Computed values

r2SCAN+rVV10 predicts that Fr2KSbBr6 (Fm-3m) has a highest NQR line (Br) of 79.5 MHz.
r2SCAN meta-GGA gives BaLaGe (barium lanthanum germanide) (Cmcm) a highest NQR line (La) of 30.0 MHz, a field gradient Vzz (Ge) of -7.18 ×10²¹ V/m², a quadrupole coupling size (Ge) of 34.0 MHz and a highest NQR line (Ge) of 5.56 MHz.